First-principles data

Within r²SCAN+U+rVV10, C₄H₆K₂MoO₁₁ in P2₁, #4 is found to have a computed band gap of 3.29 eV.

Within r²SCAN, Ba₃In₃Ga₈ in Immm, #71 is found to have a Re εr at 633 nm wavelength of -6.4 and an imaginary part of the dielectric function at 633 nm of 23.

Within r²SCAN, filled skutterudite CePt₄Ge₁₂ is found to have a largest sphere-integrated spin magnetisation of 0.98 μ_B.

Within HSE, a complex of magnesium replacing hafnium and strontium replacing hafnium in monoclinic hafnia in P2₁/c, #14 (remark: the host may rearrange around Mg_Hf–Sr_Hf(-2); Mg_Hf–Sr_Hf(-4) may not be converged) is found to have a (4−/2−) transition level above the valence band of 2.30 eV and a (4−/2−) transition level below the conduction band of 3.39 eV.

Within r²SCAN, the Ra₂Ba₃AuSb₃(0001) surface in P6₃/mcm, #193 is found to have a surface energy per unit area of 0.44 J/m2.

Ca3Co5Al2Si5 in Pmm2 was studied in r²SCAN, where its mass per unit volume equals 4.34 g cm⁻³, its decomposition energy ΔEd (compound minus competing phases) equals 104 meV atom⁻¹, its cohesive energy equals 4.48 eV per atom and its density of states at the Fermi level equals 0.47 per eV per atom.

orthorhombic AIS (temperature: 600, bands: hse06, doping: 19) was studied in Boltzmann transport at a constant relaxation time (r²SCAN's bands fitted to HSE06's, with spin-orbit coupling), where its Seebeck coefficient at 600 K and an electron concentration of 10¹⁹ cm⁻³ in the constant relaxation time approximation equals -174 μV/K, its conductivity mass of electrons (n = 10¹⁹ cm⁻³, T = 600 K) equals 0.20 m₀, its complexity factor at 600 K under 10¹⁹ cm⁻³ electron doping equals 0.8, its (S²σ)_max for electron doping (CRTA, τ = 10 fs, T = 600 K) equals 4.5 μW/(cm K²), its n-type PF_max (best axis, 600 K, τ = 10 fs) equals 4.9 μW/(cm K²) and its n-type power factor anisotropy at 600 K (best-axis peak over worst-axis value at the same doping) equals 1.2.

HoAl in Pbcm, #57 was studied in r²SCAN, where its mean Bader atomic volume of holmium equals 19.4 Å3 and its mean Bader atomic volume of aluminum equals 26.3 Å3.

Within r²SCAN+rVV10, C₅H₄Br₁₃Cu₅N in P-1, #2 is found to have an absolute difference between majority- and minority-spin VBM energies of 0.30 eV and an energy of the other spin channel's band edge above the conduction band minimum of 0.12 eV.

CaCdI₄ in C2/m, #12 was studied in r²SCAN+rVV10, where its electron band mass equals 0.62 m₀.

EuIr₂Ge₂ in I4/mmm, #139 was studied in HSE, where its computed band gap equals 0.00 eV.

Within r²SCAN+rVV10, PX-phase PTO is found to have a computed band gap of 2.58 eV.

Within r²SCAN, Ru2OF5 in P3121 is found to have an electron band mass of 11.00 m₀.

CsTa4Te6 in P-1 was studied in r²SCAN+rVV10, where its magnetic moment per atom equals 0.00 μB per atom.

Cl on O's site in Sc4In2O9 in P-3c1 (site 6f at 0.31 0 0.25, in the growth that favours it most) was studied in r²SCAN with HSE06 band edges, where its defect formation energy at mid-gap equals 1.64 eV.

Within r²SCAN+rVV10, amorphous silicon lanthanum boron oxynitride (Si₀.₈₁La₀.₁B₀.₀₉O₀.₃₁₆N₁.₀₅₉) (remark: a learned potential made the glass) is found to have a mass density ρm of 3.272 g cm⁻³, a Young's modulus (Y) of 160.815 GPa, an avg. CN of cations of 4.149, an average bond distance of 1.842 angstrom and an energy of formation ΔEf of -1.510 eV per atom.

IrGe₂ in Fm-3m, #225 was studied in GGA-PBEsol, where its electrical resistivity at 300 K equals 20.8 μΩ·cm.

Silver replacing ruthenium in TaMoRu₃Pt₃ in P-6m2, #187 (1/9 substitution) was studied in MACE-MPA-0 (machine-learned potential), where its substitutional energy equals 0.97 eV.

HfTaS₂Se₂ in C2/m, #12 was studied in HSE06+D3(BJ), where its mean density of states in a window of roughly ±0.2 eV centred on EF equals 0.263 states/eV per atom.

Within r²SCAN, Mg₈Ir₄B in Fd-3m, #227 is found to have a N_5d(EF) of Ir in states/(eV·Ir atom) of 0.38 and a N_2p(EF) of B in states/(eV·B atom) of 0.46.

AlP (110) grown on NiF₂ (100) was studied in r²SCAN+rVV10, where its work per unit area to separate the interface into two free surfaces equals 1.38 J/m2, its minimum atom–atom distance between film and substrate equals 1.75 angstrom and its interface dipole Δ equals -0.294 eV.

Within r²SCAN, La₅Ir₂Sb in I4/mcm, #140 is found to have a N(EF) with SOC of 0.76 per eV per atom.

Within r²SCAN, Hf₅B₂CTe₂ in R-3m, #166 is found to have a cell volume per atom of 17.3 Å3/atom.

Within r²SCAN with HSE06 band edges, F on O's site in MgTi2O2(PO4)2 in P21/c (site 4e at 0.23 0.16 1.0, in the growth that favours it most) (remark: further charges may be stable; Its formation energy is below zero at every Fermi level, so either the crystal takes up this defect in bulk, or a competing phase that would limit it isn't listed) is found to have a formation energy at the VBM for charge state +1 of -3.81 eV and a formation energy at the VBM for charge state 0 of -0.31 eV.